Within PBEsol, SrPdP [P-6m2] is found to have a unit cell volume (Z = 3) of 192.7 Å³ and a volume per atom of 21.41 Å³.
La6Al2CO [Fm-3m] was studied in LDA, where its unit cell volume (40 atoms) equals 1009 Å³.
Within TM, PtPdSi2 [R3m] is found to have a unit cell volume (hexagonal axes) of 168.7 Å³, a number of atoms in the cell of 12 and a volume per atom of 14.06 Å³.
Ta2HfC3 [I4/mmm] was studied in MACE-MPA-0 (machine-learned potential), where its unit cell volume (12 atoms) equals 138.8 Å³ and its volume per atom equals 11.57 Å³.
InSn4 [Cmmm] was studied in r2SCAN, where its unit cell volume (10 atoms) equals 273.9 Å³.
Within PBEsol, WRuO4 [Cmmm] is found to have a unit cell volume of 128.7 Å³ and a number of atoms in the cell of 12.
Zn3InAlO6 [R3m] was studied in PET-MAD-S 1.6 (machine-learned potential), where its unit cell volume (hexagonal axes) equals 392.5 Å³ and its number of atoms in the cell equals 33.
Cs3Li3P2 [R-3m] was studied in HSE06, where its unit cell volume (hexagonal axes) equals 770.2 Å³ and its number of formula units Z equals 3.